Simulation summary

Within r2SCAN+rVV10, a (110)-oriented Mg2PdO4 surface (space group Cmmm, No. 65) is found to have a surface energy σ of 1.68 J m-2.

Within DFT-PBEsol, a (110)-oriented Mg5La2Y surface (space group I4/mmm, No. 139) (d_slab = 7.7 Å) is found to have a surface energy σ of 0.91 J m-2.

a (001)-oriented Ti3Zn2Ga surface (space group Cmmm, No. 65) was studied in DFT-PBEsol, where its surface energy σ equals 2.17 J m-2.

Within DFT (r2SCAN), the (0001) facet of kotulskite (PdTe) (space group P63/mmc, No. 194) (top layer a half layer of Te, then Pd) is found to have a surface energy σ of 0.58 J m-2.

The (011) surface of GaVO4 (space group Cmcm) (ending in 3 O over O) was studied in DFT (r2SCAN), where its surface energy σ equals 0.60 J m-2.

Within r2SCAN+rVV10, a (211)-oriented KInTe2 surface (space group I4/mcm, No. 140) is found to have a surface energy σ of 0.37 J m-2.

a (010)-oriented Ba3Si2As4 surface (space group C2/c, No. 15) (top layer Ba, then Ba and 2 As) was studied in r2SCAN+rVV10, where its surface energy σ equals 0.73 J m-2.

The (31-2) surface of Sc4Te4Se (space group C2/m) (ending in Sc over Sc2Te4Se) was studied in r2SCAN+rVV10, where its surface energy σ equals 0.53 J m-2.

a (10-10)-oriented Au7In6Sb2 surface (space group P-3m1, No. 164) (d_slab = 7.9 Å) was studied in SOGGA (remark: doubtful: it includes the strain energy of another functional's geometry), where its surface energy σ equals 0.64 J m-2.

Within DFT (r2SCAN), a (01-15)-oriented AgSbO3 surface (space group R-3c, No. 167) is found to have a surface energy σ of 1.06 J m-2.

Within DFT (r2SCAN), a (10-12)-oriented Ta2WC3 surface (space group P-6m2, No. 187) is found to have a surface energy σ of 2.83 J m-2.

a (101)-oriented ordered CuTe0.5Se1.5 surface (space group Cc, No. 9) was studied in DFT (r2SCAN) (remark: may be polar), where its surface energy σ equals 0.22 J m-2.

a (210)-oriented Lu2Ge2O7 surface (space group Pnma, No. 62) was studied in DFT (r2SCAN), where its surface energy σ equals 1.11 J m-2.

a (105)-oriented Mn3Fe4 surface (space group I4/mmm, No. 139) was studied in DFT (r2SCAN), where its surface energy σ equals 2.25 J m-2.

Within DFT-PBEsol, a (11-20)-oriented BeZnTe2 surface (space group P3m1, No. 156) (d_slab = 6.2 Å) is found to have a surface energy σ of 0.35 J m-2.

a (310)-oriented Pt3Bi2S2 surface (space group I213, No. 199) was studied in DFT (r2SCAN), where its surface energy σ equals 0.70 J m-2.

a (101)-oriented TiIrGe surface (space group Pnma, No. 62) (top layer Ge, then Ti) was studied in DFT (r2SCAN), where its surface energy σ equals 1.85 J m-2.

Within DFT (r2SCAN), a (100)-oriented perovskite BiRhO3 surface is found to have a surface energy σ of 1.02 J m-2.

The (131) surface of Y2GeP (space group Cmcm) was studied in DFT (r2SCAN), where its surface energy σ equals 1.11 J m-2.

Within r2SCAN+rVV10, a (110)-oriented HfPdAgIn surface (space group F-43m, No. 216) (d_slab = 4.7 Å) is found to have a surface energy σ of 1.49 J m-2.

Within DFT (r2SCAN), a (101)-oriented YOF surface (space group Pnma, No. 62) (top layer Y, then F) is found to have a surface energy σ of 1.01 J m-2.

Within DFT (r2SCAN), the (101) surface of Ag2In (space group I41/amd) (8.2 Å film) is found to have a surface energy σ of 0.85 J m-2.

Within DFT (LDA), a (0001)-oriented RhZn2Ga surface (space group P63/mmc, No. 194) (d_slab = 11.9 Å) (remark: doubtful: it includes the strain energy of another functional's geometry) is found to have a surface energy σ of 1.66 J m-2.

a (103)-oriented stannite Cu2ZnSiS4 surface (space group I-42m, No. 121) was studied in DFT (r2SCAN), where its surface energy σ equals 0.62 J m-2.

Within DFT (r2SCAN), a (111)-oriented Ti2ON2 surface (space group Ibca, No. 73) is found to have a surface energy σ of 1.10 J m-2.

The (11-20) surface of Fe3Ni (space group R-3m) was studied in DFT (r2SCAN), where its surface energy σ equals 2.47 J m-2.

Within DFT (r2SCAN), a (101)-oriented MoTc2Si surface (space group P42/mmc, No. 131) is found to have a surface energy σ of 2.26 J m-2.

The (210) surface of ZrPdSi (space group Pnma) (ending in Si over Zr) was studied in DFT (r2SCAN), where its surface energy σ equals 1.84 J m-2.

The (102) surface of ZnGaAlGeN4 (space group I-4) was studied in DFT (r2SCAN), where its surface energy σ equals 2.14 J m-2.

Within DFT (r2SCAN), a (001)-oriented Co2Pt3 surface (space group I4/mmm, No. 139) (top layer Pt, then Co) is found to have a surface energy σ of 1.64 J m-2.

Within DFT (r2SCAN), the (114) surface of UPd5Al2 (space group I4/mmm) is found to have a surface energy σ of 1.47 J m-2.

a (10-10)-oriented ZrPdSn surface (space group P63/mmc, No. 194) (d_slab = 12.1 Å) was studied in hybrid DFT (HSE06) (remark: doubtful: it includes the strain energy of another functional's geometry), where its surface energy σ equals 1.57 J m-2.